crystal, space group, case, theory, remark, result
olivine-type Mg2GeSe4, -, "germanium-on-magnesium antisite defect, Wyckoff site 4a, x = 0, y = 0, z = 0", DD-RSH-CAM, further charges may be stable, transition level ε(2+/+) measured from the VBM 0.81 eV; transition level ε(2+/+) measured down from the CBM 2.12 eV; transition level ε(+/0) measured from the VBM 1.08 eV; transition level ε(+/0) measured down from the CBM 1.85 eV
indium triphosphide/4H-SiC(000-1) contact, -, -, r2SCAN, -, energy per unit interface area 1.58 J/m^2
Sc5AgGa2, I4/mcm, -, r2SCAN, -, volume 21.2 Å3/atom
amorphous Zr55Hf33Al12 oxynitride with 36% N, -, -, r2SCAN with HSE06's shift, a learned potential made the glass, calculated Tauc gap energy ET 3.442 eV; RI at 633 nm 2.391
AgGa5Se8, C2, -, r2SCAN, -, single-crystal elastic constant C44 30.4 GPa; single-crystal elastic constant C55 14.9 GPa; single-crystal elastic constant C66 32.2 GPa; single-crystal elastic constant C15 0.6 GPa; single-crystal elastic constant C25 0.3 GPa; single-crystal elastic constant C35 -0.1 GPa
La2TiS5, Pnma, at 300 K, r2SCAN, -, lattice contribution to the thermal conductivity along a within one grain of size 100 nm 1.2 W/(m K); b-axis κph within one 100 nm crystallite 2.2 W/(m K); c-axis lattice thermal conductivity of a single 100 nm grain 1.4 W/(m K)
SnIr2Te6, C2/m, -, r2SCAN+rVV10, -, average Bader volume of Sn 23.2 Å3; average Bader volume of Ir 20.9 Å3; average Bader volume of Te 30.1 Å3
Mg3InBi, Cmcm, -, r2SCAN+rVV10, -, ε1 at 633 nm -18; Im(ε) at 633 nm 28
Ni0.746Rh0.254, Fm-3m, random substitutional alloy, r2SCAN, -, alloy mixing energy E_mix 17.3 meV atom⁻¹; interaction parameter of mixing Ω_mix 0.091 eV per shared site; net magnetic spin moment μ_spin 0.82 μ_B/atom; volumetric mass density 10.06 g/cm3; excess volume relative to Vegard's law 2.3 %
MgSe/Zn0.9375Cd0.0625Te on Hg0.125Mg0.875Se(001), -, -, HSE06 with spin–orbit coupling, -, conduction band offset Ec(Zn0.9375Cd0.0625Te) − Ec(MgSe) 0.319 eV; valence band offset Ev(MgSe) − Ev(Zn0.9375Cd0.0625Te) -1.887 eV; calculated energy gap of MgSe 3.496 eV; calculated energy gap of Zn0.9375Cd0.0625Te 1.928 eV
LaPdPtIn, R3m, -, r2SCAN, -, plasma frequency 5.00 eV; r.m.s. Fermi speed 6.39 ×10⁵ m/s; product of resistivity and mean free path 13.6 ×10⁻¹⁶ Ω m²; minimum plasma frequency 3.48 eV; max. plasma freq. 5.61 eV; product of resistivity and electron mean free path along the most favourable axis 11.2 ×10⁻¹⁶ Ω m²
YRhGe, Pnma, -, r2SCAN, -, plasma frequency 3.04 eV; r.m.s. Fermi speed 4.14 ×10⁵ m/s; product of resistivity and mean free path 22.9 ×10⁻¹⁶ Ω m²; minimum plasma frequency 2.58 eV; max. plasma freq. 3.50 eV; product of resistivity and electron mean free path along the most favourable axis 16.8 ×10⁻¹⁶ Ω m²
KTlNbCl6, P-31c, -, HSE06, -, calculated energy band gap 1.47 eV
Han purple, I41/acd, T/K = 600, r2SCAN, -, frequency at which the normalised accumulated lattice thermal conductivity for 100 nm crystallites reaches 50% 155 cm^-1; frequency at which the normalised accumulated lattice thermal conductivity for 100 nm crystallites reaches 90% 452 cm^-1
LaIrZn, P-62m, -, MS-B86bl, -, ΔHf -0.54 eV/atom
Hf4O (110), Fdd2, film 14.9 angstroms in thickness, SOGGA, -, vacuum work function 3.42 eV
SrGa2Se2S2, Cccm, -, r2SCAN+rVV10 and r2SCAN, -, "ν of the strongest IR band 282 cm^-1; intensity of the strongest infrared line 540 km/mol; total infrared absorption intensity 1860 km/mol; ωLO,max 373 cm^-1"
nickel cobalt cyclotetraphosphate, C2/c, -, r2SCAN+U shifted to the HSE06 gap, -, direct-transition absorption onset at α = 1 × 10⁴ cm⁻¹ 5.98 eV; calculated offset of the absorption onset above the band gap 0.93 eV; α at 589 nm (direct transitions only) 0.00 per μm; ideal PCE at 0.5 μm absorber thickness (direct transitions only) 0.0 %
ordered ZnSn0.5Ge0.5N2, Pc, -, "PET-OMat, on slabs that it relaxed and DFT didn't", -, "average surface energy of the equilibrium crystal shape from slabs relaxed only with a machine-learning potential 1.53 J/m^2; surface area contribution of the main facet family to the equilibrium morphology (slabs optimised with an ML potential alone) 21 %; flatness of the equilibrium crystal shape from slabs relaxed only with a machine-learned interatomic potential 1.064; elongation of the equilibrium crystal habit, based on surface slabs optimised with a machine-learned potential alone 1.15; Wulff shape sphericity from slabs relaxed only with a machine-learned potential 0.95"
KYO2 (0001), R-3m, terminated by a half-occupied layer of K over O, r2SCAN, "The ionisation energy lies outside the usual range, so it may be wrong", specific surface energy 0.78 J/m^2
TiTa2Bi (001), P4/nmm, -, r2SCAN, "on (001), next to Bi and Ti", r2SCAN E_act for surface dissociation of H2 (gas-phase initial state) 2.35 eV; H2 dissociation TS energy (r2SCAN) 2.35 eV; r2SCAN dissociative adsorption energy of H2 (adjacent fragments) 1.85 eV
glaserite-type K3LuV2O8, -, -, r2SCAN, -, electron Fröhlich coupling constant 6.45; hole–LO-phonon Fröhlich coupling αh 10.2; average ħω_LO 37 meV
Na3TaF8, C2/c, holes, r2SCAN with spin–orbit coupling, "The holes are so heavy that they may hop rather than move in bands, which the calculation assumes", Seebeck coefficient S at T = 600 K and doping concentration 1e+18 cm⁻³ 827 uV/K; Seebeck coefficient S at T = 600 K and doping concentration 1e+19 cm⁻³ 629 uV/K; Seebeck coefficient S at T = 600 K and doping concentration 1e+20 cm⁻³ 430 uV/K; Seebeck coefficient S at T = 600 K and doping concentration 1e+21 cm⁻³ 230 uV/K
VPd6In, P4/mmm, -, r2SCAN, -, maximum local spin magnetic moment μ_spin within a sphere 1.59 Bohr magnetons